DFT results

r2SCAN+rVV10 predicts that C3H4LiN7O (P-1) (temperature: 300 K) has a lattice thermal diffusivity of 1.8 mm²/s and a volumetric heat capacity at constant volume of 1.81 MJ/(m³ K).